crystal, symmetry, functional, result
NiV2S4, No. 12, r2SCAN, cell volume 225.0 Å³; number of formula units Z 2; volume per atom 16.07 Å³
BaAlGe, No. 187, r2SCAN, conventional cell volume 85.41 Å³; number of formula units Z 1
β-ZrSi, Cmcm, r2SCAN, unit cell volume 140.9 Å³; number of formula units Z 4; volume per atom 17.62 Å³
ZrMo2Se8, No. 12, HSE06+D3(BJ), unit-cell volume (Z = 2) 521.3 Å³; volume per atom 23.69 Å³
Rb3SF, Pm-3m, PBEsol, cell volume V (Z = 1) 146.1 Å³
NbBO4, I41/amd, r2SCAN, unit-cell volume 213.1 Å³; number of atoms in the cell 24
BaCa3O4, Pm-3m, PET-OMAD-S (machine-learned potential), conventional cell volume (8 atoms) 126.8 Å³; volume per atom 15.85 Å³
Hg2Li2SrP2, No. 166, rMS-RPBEl, cell volume (hexagonal axes) 447.9 Å³; number of formula units Z 3
LiTiPtGa, No. 216, HSE06, unit cell volume (Z = 4) 225.0 Å³
AsPO5, Cc, r2SCAN+D3(BJ)-ATM, volume of the conventional unit cell 380.8 Å³; number of formula units Z 4
SrCa2Mg, No. 123, r2SCAN, unit cell volume 162.0 Å³; number of formula units Z 1
GaAl2CrO6, No. 8, r2SCAN+U, cell volume (Z = 4) 397.6 Å³
Cs5CuAs2, No. 166, PBEsol, unit cell volume (hexagonal axes) 893.7 Å³; number of atoms in the cell 24; volume per atom 37.24 Å³
Ag6AsPS6, No. 146, PBEsol, "cell volume V (hexagonal axes, 42 atoms) 853.0 Å³"
stannite-type Cu2ZnSiTe4, -, B3PW91, unit cell volume 432.7 Å³; number of formula units Z 2
LaNi2As2, I4/mmm, PBEsol, cell volume V (10 atoms) 167.7 Å³; volume per atom 16.77 Å³
Ce4MnFe3Si4, No. 115, PET-OMat-S (machine-learned potential), cell volume V (Z = 1) 218.6 Å³
La5PtTe4, No. 139, r2SCAN+rVV10, unit cell volume 652.0 Å³; number of atoms in the cell 20
β-Mn2V2O7, C2/m, PBE, volume of the unit cell (Z = 2) 278.7 Å³
BaI2·2H2O, No. 15, r2SCAN+rVV10, volume of the unit cell (Z = 4) 658.4 Å³
BP2N, No. 25, PBE, cell volume V 42.92 Å³; number of atoms in the cell 4
La4RuAg, No. 216, r2SCAN, unit cell volume 2791 Å³; number of atoms in the cell 96
Sc2Ti2NbC2N3, R-3m, PBEsol, cell volume (hexagonal axes) 313.5 Å³; number of formula units Z 3
silver bromide, No. 129, vdW-DF-cx, unit-cell volume (Z = 2) 101.5 Å³
BaMgAsF, No. 129, PET-MAD-S 1.6+D3(BJ) (machine-learned potential), unit-cell volume (8 atoms) 181.8 Å³
Mg4HgZnO6, C2/m, HSE06, unit-cell volume (24 atoms) 245.9 Å³
Ti2Pd3, No. 63, PET-MAD-S 1.6 (machine-learned potential), cell volume (20 atoms) 308.9 Å³
La3TiO6, P-62m, PET-OMat-S (machine-learned potential), unit cell volume (10 atoms) 203.9 Å³
Zn2MnO4, No. 74, PBE, volume of the unit cell 300.2 Å³; number of atoms in the cell 28
barium aluminum tantalate, No. 123, PET-OMat-S (machine-learned potential), cell volume 132.3 Å³; number of formula units Z 1
LaPdGe, No. 12, r2SCAN, cell volume (Z = 4) 276.8 Å³; volume per atom 23.07 Å³
In2Hf4N3, R-3m, r2SCAN, "cell volume (hexagonal axes, 27 atoms) 417.7 Å³; volume per atom 15.47 Å³"